Calculated properties

When Cs2CuMnCl6 (space group P4/nmm) is calculated with r2SCAN+U+rVV10, the per-axis rms displacement of Cs atoms from equilibrium at 0 K is 0.046 Å, the per-axis rms displacement of Cu atoms from equilibrium at 0 K is 0.053 Å, the per-axis rms displacement of Mn atoms from equilibrium at 0 K is 0.051 Å and the per-axis rms displacement of Cl atoms from equilibrium at 0 K is 0.062 Å. We ran r2SCAN meta-GGA on Sm2O3 (space group P-3m1) and found that its per-axis rms displacement of Sm atoms from equilibrium at 0 K is 0.031 Å and its per-axis rms displacement of O atoms from equilibrium at 0 K is 0.058 Å. We ran r2SCAN meta-GGA on Zr2Pt2AlBi (space group I-42d) and found that its per-axis rms displacement of Zr atoms from equilibrium at 0 K is 0.034 Å, its per-axis rms displacement of Pt atoms from equilibrium at 0 K is 0.029 Å, its per-axis rms displacement of Al atoms from equilibrium at 0 K is 0.050 Å and its per-axis rms displacement of Bi atoms from equilibrium at 0 K is 0.029 Å. When x-Ca2SiO4 (space group P21/c) is calculated with r2SCAN meta-GGA, the per-axis rms displacement of Ca atoms from equilibrium at 0 K is 0.050 Å, the per-axis rms displacement of Si atoms from equilibrium at 0 K is 0.043 Å and the per-axis rms displacement of O atoms from equilibrium at 0 K is 0.061 Å. When Mn3AlB4 (space group Pmmm) is calculated with r2SCAN meta-GGA, the per-axis rms displacement of Mn atoms from equilibrium at 0 K is 0.038 Å, the per-axis rms displacement of Al atoms from equilibrium at 0 K is 0.048 Å and the per-axis rms displacement of B atoms from equilibrium at 0 K is 0.053 Å. When NaVO2 (space group C2/m) is calculated with r2SCAN+U, the per-axis rms displacement of Na atoms from equilibrium at 0 K is 0.057 Å, the per-axis rms displacement of V atoms from equilibrium at 0 K is 0.038 Å and the per-axis rms displacement of O atoms from equilibrium at 0 K is 0.053 Å. We ran r2SCAN+rVV10 on Pt2CrSe6 (space group C2/m) and found that its per-axis rms displacement of Pt atoms from equilibrium at 0 K is 0.030 Å, its per-axis rms displacement of Cr atoms from equilibrium at 0 K is 0.046 Å and its per-axis rms displacement of Se atoms from equilibrium at 0 K is 0.041 Å. When Cs2LiInCl6 (space group R-3m) is calculated with r2SCAN+rVV10, the per-axis rms displacement of Cs atoms from equilibrium at 0 K is 0.050 Å, the per-axis rms displacement of Li atoms from equilibrium at 0 K is 0.108 Å, the per-axis rms displacement of In atoms from equilibrium at 0 K is 0.041 Å and the per-axis rms displacement of Cl atoms from equilibrium at 0 K is 0.064 Å. When β-Na2S2 (space group P63/mmc) is calculated with r2SCAN meta-GGA, the per-axis rms displacement of Na atoms from equilibrium at 0 K is 0.073 Å and the per-axis rms displacement of S atoms from equilibrium at 0 K is 0.061 Å. We ran r2SCAN meta-GGA on TiFeIrAl (space group F-43m) and found that its per-axis rms displacement of Ti atoms from equilibrium at 0 K is 0.037 Å, its per-axis rms displacement of Fe atoms from equilibrium at 0 K is 0.037 Å, its per-axis rms displacement of Ir atoms from equilibrium at 0 K is 0.025 Å and its per-axis rms displacement of Al atoms from equilibrium at 0 K is 0.045 Å. We ran r2SCAN meta-GGA on neodymium aluminium borate (space group C2/c) and found that its per-axis rms displacement of Nd atoms from equilibrium at 0 K is 0.033 Å, its per-axis rms displacement of Al atoms from equilibrium at 0 K is 0.042 Å, its per-axis rms displacement of B atoms from equilibrium at 0 K is 0.049 Å and its per-axis rms displacement of O atoms from equilibrium at 0 K is 0.052 Å. We ran r2SCAN meta-GGA on Y4TiSi2O9F6 (space group Cmcm) and found that its per-axis rms displacement of Y atoms from equilibrium at 0 K is 0.035 Å, its per-axis rms displacement of Ti atoms from equilibrium at 0 K is 0.038 Å, its per-axis rms displacement of Si atoms from equilibrium at 0 K is 0.040 Å, its per-axis rms displacement of O atoms from equilibrium at 0 K is 0.054 Å and its per-axis rms displacement of F atoms from equilibrium at 0 K is 0.063 Å. When PtSe (space group P42/mmc) is calculated with r2SCAN meta-GGA, the per-axis rms displacement of Pt atoms from equilibrium at 0 K is 0.031 Å and the per-axis rms displacement of Se atoms from equilibrium at 0 K is 0.035 Å. When RbAgO (space group I4/mmm) is calculated with r2SCAN meta-GGA, the per-axis rms displacement of Rb atoms from equilibrium at 0 K is 0.052 Å, the per-axis rms displacement of Ag atoms from equilibrium at 0 K is 0.046 Å and the per-axis rms displacement of O atoms from equilibrium at 0 K is 0.065 Å. We ran r2SCAN meta-GGA on SrBiO3 (space group P21/c) and found that its per-axis rms displacement of Sr atoms from equilibrium at 0 K is 0.043 Å, its per-axis rms displacement of Bi atoms from equilibrium at 0 K is 0.029 Å and its per-axis rms displacement of O atoms from equilibrium at 0 K is 0.065 Å. We ran r2SCAN meta-GGA on layered LiRhO2 and found that its per-axis rms displacement of Li atoms from equilibrium at 0 K is 0.099 Å, its per-axis rms displacement of Rh atoms from equilibrium at 0 K is 0.030 Å and its per-axis rms displacement of O atoms from equilibrium at 0 K is 0.052 Å. We ran r2SCAN+rVV10 on Ba6TeSe5 (space group C2/m) and found that its per-axis rms displacement of Ba atoms from equilibrium at 0 K is 0.041 Å, its per-axis rms displacement of Te atoms from equilibrium at 0 K is 0.041 Å and its per-axis rms displacement of Se atoms from equilibrium at 0 K is 0.047 Å. When Ca6Co(CN2)2N3 (space group P21212) is calculated with r2SCAN meta-GGA, the per-axis rms displacement of Ca atoms from equilibrium at 0 K is 0.049 Å, the per-axis rms displacement of Co atoms from equilibrium at 0 K is 0.043 Å, the per-axis rms displacement of C atoms from equilibrium at 0 K is 0.058 Å and the per-axis rms displacement of N atoms from equilibrium at 0 K is 0.064 Å. We ran r2SCAN+U on ZnMnAsO6 (space group P-31c) and found that its per-axis rms displacement of Zn atoms from equilibrium at 0 K is 0.045 Å, its per-axis rms displacement of Mn atoms from equilibrium at 0 K is 0.037 Å, its per-axis rms displacement of As atoms from equilibrium at 0 K is 0.036 Å and its per-axis rms displacement of O atoms from equilibrium at 0 K is 0.053 Å. When ordered In0.5Al0.5Se (space group I4/mcm) is calculated with r2SCAN+rVV10, the per-axis rms displacement of In atoms from equilibrium at 0 K is 0.048 Å, the per-axis rms displacement of Al atoms from equilibrium at 0 K is 0.053 Å and the per-axis rms displacement of Se atoms from equilibrium at 0 K is 0.045 Å. We ran r2SCAN+rVV10 on Cu2CdSnTeSe3 (space group Cm) and found that its per-axis rms displacement of Cu atoms from equilibrium at 0 K is 0.055 Å, its per-axis rms displacement of Cd atoms from equilibrium at 0 K is 0.047 Å, its per-axis rms displacement of Sn atoms from equilibrium at 0 K is 0.040 Å, its per-axis rms displacement of Te atoms from equilibrium at 0 K is 0.040 Å and its per-axis rms displacement of Se atoms from equilibrium at 0 K is 0.044 Å. We ran r2SCAN+rVV10 on thallium bismuth ditelluride (space group R-3m) and found that its per-axis rms displacement of Tl atoms from equilibrium at 0 K is 0.045 Å, its per-axis rms displacement of Bi atoms from equilibrium at 0 K is 0.039 Å and its per-axis rms displacement of Te atoms from equilibrium at 0 K is 0.041 Å. When Ca4GeS5 (space group I4) is calculated with r2SCAN meta-GGA, the per-axis rms displacement of Ca atoms from equilibrium at 0 K is 0.051 Å, the per-axis rms displacement of Ge atoms from equilibrium at 0 K is 0.060 Å and the per-axis rms displacement of S atoms from equilibrium at 0 K is 0.054 Å. We ran r2SCAN meta-GGA on Ti6CN2 (space group P42/mnm) and found that its per-axis rms displacement of Ti atoms from equilibrium at 0 K is 0.039 Å, its per-axis rms displacement of C atoms from equilibrium at 0 K is 0.052 Å and its per-axis rms displacement of N atoms from equilibrium at 0 K is 0.050 Å.